Computed values

formula, symmetry, case, functional, transition level above valence band (0/-1) [eV], transition level below conduction band (0/-1) [eV]
Ca3Al2N4, "C2/c, no. 15", "Li substitutional on Ca, crystallographic site 4e, x/a = 0, y/b = 0.1, z/c = 0.25", r2SCAN with HSE06 band edges, 0.52, 3.23